Simulation summary

| compound | space group | case | theory | remark | result | observed |
|---|---|---|---|---|---|---|
| MoYN3 | P21/m, monoclinic | - | hybrid DFT (HSE06) | - | electronic dielectric constant 6.62; refr. index 2.57; n_max − n_min 0.208; R (below E_g) 0.194; electronic polarizability volume 11.9 Å³ per formula unit | - |
| Tm4O7BCl | P21/c, monoclinic | nitrogen at the oxygen position, Wyck. 4e, frac. coords [0.27, 0.11, 0.96] | hybrid DFT (HSE06) | 4f levels left out | (2+/+) charge transition level above the VBM 1.13 eV; (2+/+) charge transition level below the CBM 5.40 eV; (+/0) charge transition level above the VBM 1.57 eV; (+/0) charge transition level below the CBM 4.96 eV; (0/-) charge transition level above the VBM 2.37 eV; (0/-) charge transition level below the CBM 4.16 eV | - |
| IrSr (0001) surface | R-3m, rhombohedral | - | r²SCAN+rVV10 | - | surface energy σ 0.31 J/m2 | - |
| PuClF | P-6m2, hexagonal | - | DFT (r2SCAN) | - | formation energy -3.00 eV per atom | - |
| GaAgFr2F6 | Fm-3m, cubic | -1.5% biaxial strain parallel to (111) | DFT (r2SCAN) | - | calculated band-gap energy 3.35 eV | - |
| AlZnCuPd | P4mm, tetragonal | - | DFT (r2SCAN) | - | electronic DOS at the Fermi energy 0.27 per eV per atom | - |
| C16H18CdN12O2S2 | P-1, triclinic | - | r²SCAN+rVV10 | - | avg. Bader vol. (Cd) 14.8 Å³; avg. Bader vol. (C) 9.3 Å³; avg. Bader vol. (O) 18.8 Å³; avg. Bader vol. (N) 15.1 Å³; avg. Bader vol. (H) 4.7 Å³; avg. Bader vol. (S) 29.9 Å³ | - |
| Mn2AlIn | P4/mmm | - | PBEsol+DMFT | - | calculated band-gap energy 0.00 eV | - |
| ZnErCsSe3 | Cmcm, orthorhombic | - | r²SCAN+rVV10 | without LO-TO splitting | highest optical phonon frequency at Γ 236 cm^-1 | - |
| ordered Rb0.5K1.5AuSb | Pm, monoclinic | - | r²SCAN+rVV10 | - | conduction-band effective mass along b 0.19 m_0; m_e* at 20° from c 0.65 m_0; effective electron mass at 20° to the a* axis 0.75 m_0 | - |
| Cu2BaGeS4 | P3121, trigonal | at 300 kelvin | DFT (r2SCAN) | - | median phonon mean free path for heat conduction 58 nm; median heat-carrier speed 2.5 km s⁻¹; τ_median of heat-conducting phonons 17 ps | - |
| ordered Ba0.5Sr0.5CuO2 (100) surface | Amm2, orthorhombic | BaCuO2 termination above SrCuO2, from the bulk band edges | DFT (r2SCAN) | - | E_vac − E_CBM 2.42 eV | - |
| Sn3K2Cl8 | C2/m, monoclinic | - | r²SCAN+rVV10 | - | conduction-band effective mass along b 0.63 m_0; m_e* at 7° from c 0.91 m_0; effective electron mass at 7° to the a* axis 2.2 m_0 | - |
| SiO2 | C2, monoclinic | -1.5% [100] uniaxial strain | r²SCAN+D4 | - | ⟨ε_∞⟩ 1.980; direction-averaged n(0) 1.407 | unstrained SiO2 (amorphous): electronic permittivity = 2.15 (high-frequency dielectric constant); unstrained SiO2 (amorphous, fused quartz): refractive index = 1.46 (visible) |
| tr6-CaGe2 | - | conduction electrons | r²SCAN with spin–orbit coupling | The undoped crystal's own electrons and holes change the coefficient by 10 μV/K or more up to 10²¹ per cm³ at 300 K, up to 10²¹ at 600 K and up to 10²¹ at 900 K, and the second set's often at heavier doping and lower temperature too. Those values hang on the overlap, and on giving electrons and holes the same relaxation time. r2SCAN can close a real gap. HSE06 gives these bands no gap | Seebeck coefficient at 300 K and a carrier concentration of 1e+18 cm⁻³ -45 uV/K; Seebeck coefficient at 300 K and a carrier concentration of 1e+19 cm⁻³ -45 uV/K; Seebeck coefficient at 300 K and a carrier concentration of 1e+20 cm⁻³ -46 uV/K; Seebeck coefficient at 300 K and a carrier concentration of 1e+21 cm⁻³ -38 uV/K | - |
| NbMnCaSrO6 | I-4m2, tetragonal | - | r²SCAN with spin–orbit coupling | - | orbital moment per Mn atom (M ∥ c) -0.026 Bohr magnetons | - |